{"formula": "MnCu7GdLa23O48", "sg": "Cm, #8", "xc": "r2SCAN+U", "remark": "the magnetic order is undecided", "magnetic moment per formula unit [μB]": 11.00}
{"formula": "quadruple perovskite Fe4Cu3DyO12", "xc": "r2SCAN+U", "remark": "4f moments left out", "total spin moment per formula unit [μB]": 0.00}
{"formula": "PtCrTe4", "sg": "P-3m1, #164", "xc": "DFT-PBE", "remark": "another spin order may be lower", "total magnetic moment [μB/formula unit]": 2.76}
{"formula": "Pd4FeNb", "sg": "Cmmm, #65", "xc": "DFT (r2SCAN)", "net moment [μB/formula unit]": 0.00}
{"formula": "RbOH", "sg": "Cmc21", "xc": "r2SCAN+rVV10", "magnetic moment [μB per formula unit]": 0.00}
{"formula": "CuK4TeO6", "sg": "P-1, #2", "xc": "r2SCAN+U", "remark": "the magnetic order is undecided", "magnetic moment [μB per formula unit]": 0.00}
{"formula": "Au2Ti", "sg": "I4/mmm, #139", "xc": "DFT-PBE", "remark": "in its own antiferromagnetic order", "total magnetic moment [μB/formula unit]": 0.00}
{"formula": "AlTlFr2F6", "sg": "Fm-3m, #225", "xc": "DFT (r2SCAN)", "total spin moment [μB/formula unit]": 0.00}
{"formula": "La5AsS4", "sg": "I4/mmm, #139", "xc": "DFT (r2SCAN)", "total magnetic moment [μB per formula unit]": 0.00}
{"formula": "Al8Cu4Ce", "sg": "I4/mmm, #139", "xc": "r2SCAN+rVV10", "magnetic moment [μB per formula unit]": 0.00}
{"formula": "Ni8GdMg3", "sg": "R3m, #160", "xc": "PBE+U", "magnetic moment [μB per formula unit]": 6.25}
{"formula": "CsBSe2", "sg": "R-3c", "xc": "hybrid DFT (HSE06)", "total spin moment per formula unit [μB]": 0.00}
{"formula": "GaCd2CuSe4", "sg": "I-4, #82", "xc": "r2SCAN+rVV10", "total magnetic moment [μB per formula unit]": 0.00}
{"formula": "AuZr2Sc", "sg": "Immm, #71", "xc": "DFT (r2SCAN)", "magnetic moment per formula unit [μB]": 0.00}
{"formula": "cubic perovskite CoSrO3", "sg": "Pm-3m, #221", "xc": "vdW-DF-C09", "total moment μ_tot [μB per formula unit]": 2.46}
{"formula": "RuLaBa2O6", "sg": "R-3, #148", "xc": "DFT-PBEsol", "remark": "not the ground state", "magnetic moment [μB/formula unit]": 3.0}